formula, symmetry, functional, result
Sr2TiMnO6, Fm-3m, DFT (LDA), unit-cell volume 437.6 Å³; number of formula units Z 4
TiNi2In, Fm-3m, rev-vdW-DF2, unit-cell volume (16 atoms) 225.0 Å³; volume per atom 14.07 Å³
Mg3AsBi, Cmme, DFT-PBE, unit-cell volume (20 atoms) 546.4 Å³
CrCo2CuN, P4/mmm, BEEF-vdW, unit-cell volume (Z = 1) 54.24 Å³; volume per atom 10.85 Å³
BaRh2Ga, P63/mmc, r²SCAN+rVV10, unit-cell volume (8 atoms) 187.2 Å³
MgNiH3, Pm-3m, MACE-MPA-0 (machine-learned potential), unit-cell volume 37.14 Å³; number of formula units Z 1
MgLuAu2Zn2, P-3m1, DFT (r2SCAN), unit-cell volume (Z = 1) 109.7 Å³
Sn2S3Se, Cm, PET-MAD-S 1.6+D3(BJ) (machine-learned potential), unit-cell volume (12 atoms) 284.5 Å³; volume per atom 23.71 Å³